Calculated properties

When orthorhombic HfCo2Ge2 (space group #69) is calculated with N12, the unit cell volume is 277.4 Å³ and the number of atoms in the cell is 20.
We ran PBE+D3 on rhombohedral GeSiC2 (space group #160) and found that its unit cell volume (hexagonal axes, 12 atoms) is 141.3 Å³.